Compound	Space group	Functional	Result
CuAu-type BiNa	-	r2SCAN+rVV10	volume of the conventional unit cell (2 atoms) 55.46 Å³
Zr32RhTe31	Cm	r²SCAN	volume of the conventional unit cell (128 atoms) 3156 Å³
KCs2SbCl6	P21/c	r2SCAN+rVV10	volume of the conventional unit cell (20 atoms) 677.6 Å³
Y2Fe3Al	P63/mmc	r²SCAN	volume of the conventional unit cell (12 atoms) 212.7 Å³